Pt2GaBi [P21/m]
functional: HSE06
theoretical band gap: 0.00 eV